DFT results

Crystal & Symmetry & Method & Result \\
\hline
tetragonal BaPt4Ga4 & P4_2/nmc & r²SCAN & density of states at the Fermi energy including spin-orbit interaction 0.36 per eV per atom \\
Ti2CrIr & P4/mmm & r²SCAN & density of states at the Fermi energy including spin-orbit interaction 0.50 per eV per atom; binding energy per atom relative to free atoms (SOC included) 5.36 eV atom⁻¹ \\
orthorhombic Ca4Au & Fdd2 & r²SCAN & density of states at the Fermi energy including spin-orbit interaction 0.71 per eV per atom \\
monoclinic In2SnSbTe4 & P2/m & r2SCAN+rVV10 & density of states at the Fermi energy including spin-orbit interaction 0.37 per eV per atom \\